Within r²SCAN, ThV2O7·2H2O (P-1) is found to have an elastic constant (C44) of 17.8 GPa, an elastic constant (C55) of 34.0 GPa, an elastic constant (C66) of 17.6 GPa, an elastic constant (C14) of 10.7 GPa, an elastic constant (C15) of -4.3 GPa and an elastic constant (C16) of -3.9 GPa.
Within r²SCAN, ordered Mg0.5Zn0.5In (R3m) is found to have an elastic constant (C11) of 61.3 GPa, an elastic constant (C12) of 33.7 GPa, an elastic constant (C13) of 43.0 GPa, an elastic constant (C33) of 82.6 GPa, an elastic constant (C44) of 22.3 GPa and an elastic constant (C14) of -0.5 GPa.
eulytine (bismuth orthosilicate) was studied in r²SCAN, where its elastic constant (C11) equals 144 GPa, its elastic constant (C12) equals 26.0 GPa and its elastic constant (C44) equals 53.5 GPa.
Within r²SCAN, Zr6RhZn5 (Immm) is found to have an elastic constant (C44) of 53.7 GPa, an elastic constant (C55) of 23.3 GPa and an elastic constant (C66) of 55.1 GPa.
NaSr3Be3(BO3)3F4 (R3m) was studied in r²SCAN, where its elastic constant (C11) equals 134 GPa, its elastic constant (C12) equals 64.7 GPa, its elastic constant (C13) equals 53.7 GPa, its elastic constant (C33) equals 132 GPa, its elastic constant (C44) equals 30.8 GPa and its elastic constant (C14) equals 13.7 GPa.
Y2InSi2 (P4/mbm) was studied in r²SCAN, where its elastic constant (C11) equals 118 GPa, its elastic constant (C12) equals 50.1 GPa, its elastic constant (C13) equals 55.8 GPa, its elastic constant (C33) equals 150 GPa, its elastic constant (C44) equals 71.1 GPa and its elastic constant (C66) equals 53.1 GPa.
CaCoN3 (C2/m) was studied in r²SCAN, where its elastic constant (C11) equals 120 GPa, its elastic constant (C12) equals 29.1 GPa, its elastic constant (C13) equals 30.5 GPa, its elastic constant (C22) equals 69.7 GPa, its elastic constant (C23) equals 43.4 GPa and its elastic constant (C33) equals 204 GPa.
Li2AgGe (R-3m) was studied in r²SCAN, where its elastic constant (C11) equals 126 GPa, its elastic constant (C12) equals 39.8 GPa, its elastic constant (C13) equals 9.7 GPa, its elastic constant (C33) equals 141 GPa, its elastic constant (C44) equals 25.2 GPa and its elastic constant (C14) equals 18.8 GPa.
Within r2SCAN+rVV10, Y6PtTe2 (P-62m) is found to have an elastic constant (C11) of 98.2 GPa, an elastic constant (C12) of 57.7 GPa, an elastic constant (C13) of 43.6 GPa, an elastic constant (C33) of 109 GPa and an elastic constant (C44) of 51.7 GPa.
TiCoNiGa (F-43m) was studied in r²SCAN, where its elastic constant (C11) equals 259 GPa, its elastic constant (C12) equals 140 GPa and its elastic constant (C44) equals 136 GPa.
Within r²SCAN, AuGeSiP3 (Cm) is found to have an elastic constant (C11) of 185 GPa, an elastic constant (C12) of 48.9 GPa, an elastic constant (C13) of 55.0 GPa, an elastic constant (C22) of 144 GPa, an elastic constant (C23) of 74.5 GPa and an elastic constant (C33) of 158 GPa.
LaCu3P2 (C2/m) was studied in r²SCAN, where its elastic constant (C44) equals 40.6 GPa, its elastic constant (C55) equals 44.0 GPa, its elastic constant (C66) equals 35.0 GPa, its elastic constant (C15) equals 7.0 GPa, its elastic constant (C25) equals 27.5 GPa and its elastic constant (C35) equals 7.0 GPa.
IrPt2Cu (Cmmm) was studied in r²SCAN, where its elastic constant (C11) equals 443 GPa, its elastic constant (C12) equals 220 GPa, its elastic constant (C13) equals 144 GPa, its elastic constant (C22) equals 389 GPa, its elastic constant (C23) equals 202 GPa and its elastic constant (C33) equals 501 GPa.
InHf2Te4 (P2/m) was studied in r2SCAN+rVV10, where its elastic constant (C46) equals 10.1 GPa.
calcium chromite (Pmmn) was studied in r2SCAN+U, where its elastic constant (C44) equals 53.6 GPa, its elastic constant (C55) equals 100 GPa and its elastic constant (C66) equals 30.7 GPa.
iron(II) diphosphate (P-1) was studied in r2SCAN+U, where its elastic constant (C24) equals 9.3 GPa, its elastic constant (C25) equals 4.8 GPa, its elastic constant (C26) equals 29.8 GPa, its elastic constant (C34) equals 5.9 GPa, its elastic constant (C35) equals 39.8 GPa and its elastic constant (C36) equals 11.1 GPa.
cobalt phosphoselenide (Pbca) was studied in r²SCAN, where its elastic constant (C44) equals 88.8 GPa, its elastic constant (C55) equals 101 GPa and its elastic constant (C66) equals 105 GPa.
Within r2SCAN+U, MgVO(PO4) (P-1) is found to have an elastic constant (C11) of 253 GPa, an elastic constant (C12) of 89.9 GPa, an elastic constant (C13) of 73.2 GPa, an elastic constant (C22) of 200 GPa, an elastic constant (C23) of 80.5 GPa and an elastic constant (C33) of 174 GPa.
Ba3Ag4Al7 (C2/m) was studied in r²SCAN, where its elastic constant (C46) equals 7.1 GPa.
Within r²SCAN, ZnBeS2 (Pmc2_1) is found to have an elastic constant (C44) of 42.0 GPa, an elastic constant (C55) of 40.7 GPa and an elastic constant (C66) of 45.9 GPa.
Na2AuSn3 (P6_3/mmc) was studied in r²SCAN, where its elastic constant (C11) equals 85.8 GPa, its elastic constant (C12) equals 40.9 GPa, its elastic constant (C13) equals 17.8 GPa, its elastic constant (C33) equals 61.5 GPa and its elastic constant (C44) equals 14.9 GPa.
dichloroquinacridone (P-1) was studied in r2SCAN+rVV10, where its elastic constant (C44) equals 13.0 GPa, its elastic constant (C55) equals 7.0 GPa, its elastic constant (C66) equals 18.3 GPa, its elastic constant (C14) equals 0.3 GPa, its elastic constant (C15) equals -0.6 GPa and its elastic constant (C16) equals -4.5 GPa.
Within r²SCAN, Ba3In3Ga (C2/m) is found to have an elastic constant (C44) of 28.1 GPa, an elastic constant (C55) of 17.7 GPa, an elastic constant (C66) of 7.6 GPa, an elastic constant (C15) of -1.9 GPa, an elastic constant (C25) of 4.3 GPa and an elastic constant (C35) of -1.3 GPa.
Within r²SCAN, Dy2Ni2In (Cmmm) is found to have an elastic constant (C11) of 118 GPa, an elastic constant (C12) of 72.0 GPa, an elastic constant (C13) of 75.3 GPa, an elastic constant (C22) of 137 GPa, an elastic constant (C23) of 54.0 GPa and an elastic constant (C33) of 117 GPa.
Within r²SCAN, Y2RhGa3 (Cm) is found to have an elastic constant (C11) of 143 GPa, an elastic constant (C12) of 74.8 GPa, an elastic constant (C13) of 48.8 GPa, an elastic constant (C22) of 154 GPa, an elastic constant (C23) of 81.9 GPa and an elastic constant (C33) of 142 GPa.
IrNb9S20 (P-1) was studied in r2SCAN+rVV10, where its elastic constant (C24) equals 30.3 GPa, its elastic constant (C25) equals 1.7 GPa, its elastic constant (C26) equals 1.8 GPa, its elastic constant (C34) equals 25.7 GPa, its elastic constant (C35) equals 0.9 GPa and its elastic constant (C36) equals 0.5 GPa.
Within r²SCAN, Y4Pd12P (Im-3m) is found to have an elastic constant (C11) of 196 GPa, an elastic constant (C12) of 115 GPa and an elastic constant (C44) of 37.3 GPa.
Within r²SCAN, MnIr4Al3 (Pmmm) is found to have an elastic constant (C44) of 88.9 GPa, an elastic constant (C55) of 148 GPa and an elastic constant (C66) of 150 GPa.
Within r²SCAN, Pd8Al2Sn (C2/m) is found to have an elastic constant (C11) of 202 GPa, an elastic constant (C12) of 138 GPa, an elastic constant (C13) of 115 GPa, an elastic constant (C22) of 216 GPa, an elastic constant (C23) of 146 GPa and an elastic constant (C33) of 230 GPa.
Dy2FeC4 (Ibam) was studied in r²SCAN, where its elastic constant (C11) equals 324 GPa, its elastic constant (C12) equals 143 GPa, its elastic constant (C13) equals 50.4 GPa, its elastic constant (C22) equals 208 GPa, its elastic constant (C23) equals 68.0 GPa and its elastic constant (C33) equals 364 GPa.
Within r2SCAN+U, MgMn4O8 (P-1) is found to have an elastic constant (C11) of 121 GPa, an elastic constant (C12) of 64.8 GPa, an elastic constant (C13) of 51.9 GPa, an elastic constant (C22) of 292 GPa, an elastic constant (C23) of 86.7 GPa and an elastic constant (C33) of 263 GPa.
ordered Ba0.5Sr0.5CrO4 (R-3) was studied in r²SCAN, where its elastic constant (C15) equals -5.7 GPa.